{"compound": "LaAs2", "space_group": "P21/c, no. 14", "system": "point defect Te_As, 4e position (0.46, 0.15, 0.67), grown under conditions most conducive to this defect", "method": "r²SCAN+rVV10 with HSE06 band edges", "formation energy with the Fermi level at midgap [eV]": 0.80}
{"compound": "LaRhCu", "space_group": "Imma, no. 74", "method": "r2SCAN", "11 component of the elastic stiffness tensor in Voigt notation [GPa]": 186, "12 component of the elastic stiffness tensor in Voigt notation [GPa]": 80.6, "13 component of the elastic stiffness tensor in Voigt notation [GPa]": 109, "22 component of the elastic stiffness tensor in Voigt notation [GPa]": 175, "23 component of the elastic stiffness tensor in Voigt notation [GPa]": 63.6, "33 component of the elastic stiffness tensor in Voigt notation [GPa]": 140}
{"compound": "NpSi2", "space_group": "C2/c", "method": "MACE-MPA-0 (machine-learned potential)", "volume per atom [Å3/atom]": 18.3}
{"compound": "Zr6C5", "space_group": "C2/m, no. 12", "method": "optB86b-vdW", "density of electronic states g(E) within roughly 0.4 eV on either side of the Fermi level [states/eV per atom]": 0.288}
{"compound": "In7GeIrO8", "space_group": "F-43m, no. 216", "method": "r2SCAN", "⟨ħω_LO⟩ [meV]": 49}
{"compound": "Cu2Se", "space_group": "P43212, no. 96", "method": "r2SCAN", "average electron effective mass [m0]": 0.28}
{"compound": "ordered Cs0.5Rb0.5PdO2", "space_group": "Amm2, no. 38", "method": "r2SCAN", "principal EFG component V_zz at the Cs site [×10²¹ V/m²]": 5.49, "asymmetry parameter η of the Cs EFG tensor": 0.39, "size of the Cs NMR quadrupolar coupling C_Q [MHz]": 0.455, "highest Cs NQR frequency [MHz]": 0.096, "principal EFG component V_zz at the Rb site [×10²¹ V/m²]": 2.68, "asymmetry parameter η of the Rb EFG tensor": 0.59}
{"compound": "Ba5Ta4O15", "space_group": "P-3m1, no. 164", "method": "r2SCAN", "mean linear CTE at room temperature [10⁻⁶/K]": 10.8, "mean α_L (300–1000 K) [10⁻⁶/K]": 11.7, "coefficient of thermal expansion at room temperature in the full quasiharmonic approximation [10⁻⁶/K]": 11.6, "Grüneisen parameter γ at room temperature": 1.72, "thermal pressure coefficient at room temperature [MPa/K]": 4.0, "zero-point volume expansion [% of volume]": 0.57}
{"compound": "Ba2Ir", "space_group": "C2/m", "method": "r²SCAN+rVV10", "computed band-gap energy (incl. SOC) [eV]": 0.00}
{"compound": "BaAuZn11", "space_group": "C2/m, no. 12", "method": "r2SCAN", "imaginary part of the interband dielectric function at 0.5 eV": 109, "imaginary part of the interband dielectric function at 0.75 eV": 65, "imaginary part of the interband dielectric function at 1 eV": 51, "imaginary part of the interband dielectric function at 1.25 eV": 47, "imaginary part of the interband dielectric function at 1.5 eV": 39, "imaginary part of the interband dielectric function at 2 eV": 27}
{"compound": "BaAg2SnSe2S2", "space_group": "C2, no. 5", "system": "free carriers (electrons)", "method": "HSE06 + spin-orbit coupling", "S (600 K, doping 1e+18 cm⁻³) [uV/K]": -427, "S (600 K, doping 1e+19 cm⁻³) [uV/K]": -235, "S (600 K, doping 1e+20 cm⁻³) [uV/K]": -84}
{"compound": "Cd2Ge3O8", "space_group": "C2/m, no. 12", "system": "ε_[100] = +2.4%, uniaxial", "method": "HSE06", "computed min. direct gap [eV]": 3.556}
{"compound": "ordered SrIn0.5Al0.5", "space_group": "Amm2, no. 38", "method": "r2SCAN", "volume per atom [Å3/atom]": 34.3}
{"compound": "La2TlIn", "space_group": "P4/mmm, no. 123", "system": "point defect Va_In^0", "method": "r2SCAN", "ΔM_tot per vacancy [μB]": 0.00}
{"compound": "Rh3Sn2", "space_group": "P-3m1, no. 164", "method": "r2SCAN", "formation energy from the elements [eV atom⁻¹]": -0.34}
{"compound": "EuGa2Al2", "space_group": "I4/mmm", "method": "PBEsol", "current-weighted electron mean free path at room temperature [nm]": 11}
{"compound": "Cu3Sb", "space_group": "P63/mmc, no. 194", "method": "r2SCAN", "ρ [g cm⁻³]": 8.90, "energy relative to the most stable decomposition products [meV/atom]": 89, "cohesive energy [eV atom⁻¹]": 3.47, "density of states at the Fermi energy [per eV per atom]": 0.24}
{"compound": "Ba2YAlSe5", "space_group": "P-1", "system": "Cr on Y's site", "method": "r²SCAN+rVV10 with HSE06 band edges", "remark": "further charges may be stable", "(+/0) CTL above the VBM [eV]": 0.19, "(+/0) CTL below the CBM [eV]": 2.34, "(0/-) CTL above the VBM [eV]": 1.75, "(0/-) CTL below the CBM [eV]": 0.78}
{"compound": "ordered Sr0.6Ca0.4O", "space_group": "P-3m1, no. 164", "method": "r2SCAN", "computed smallest direct gap [eV]": 3.81}
{"compound": "LaCuAs2", "space_group": "Fmm2", "method": "r2SCAN", "ρ [g cm⁻³]": 6.98}
{"compound": "Cu3VTe3S", "space_group": "R3m, no. 160", "system": "point defect Si_V", "method": "r²SCAN with HSE06 band edges", "(0/-) CTL above the VBM [eV]": 0.06, "(0/-) CTL below the CBM [eV]": 0.99}
{"compound": "Y5Mo2O12", "space_group": "Pmn21, no. 31", "method": "r²SCAN+U and HSE06", "remark": "signs depend on the cell's orientation", "e15 [C/m²]": 0.01, "e24 [C/m²]": 0.01, "e31 [C/m²]": 0.27, "e32 [C/m²]": -0.13, "e33 [C/m²]": 0.23}
{"compound": "NdCo12B6", "space_group": "R-3m, no. 166", "method": "r2SCAN", "Nd 5d orbital occupancy per atom": 2.2, "band center ε_5d − E_F of occupied Nd states [eV]": -2.98, "Co 3d orbital occupancy per atom": 7.8, "band center ε_3d − E_F of occupied Co states [eV]": -2.30, "B 2p orbital occupancy per atom": 2.7, "band center ε_2p − E_F of occupied B states [eV]": -4.35}
{"compound": "Ba6Ge2NF", "space_group": "P21/c", "method": "r²SCAN+rVV10", "44 component of the elastic stiffness tensor in Voigt notation [GPa]": 21.2, "55 component of the elastic stiffness tensor in Voigt notation [GPa]": 18.3, "66 component of the elastic stiffness tensor in Voigt notation [GPa]": 21.0, "15 component of the elastic stiffness tensor in Voigt notation [GPa]": 1.0, "25 component of the elastic stiffness tensor in Voigt notation [GPa]": 0.5, "35 component of the elastic stiffness tensor in Voigt notation [GPa]": -2.8}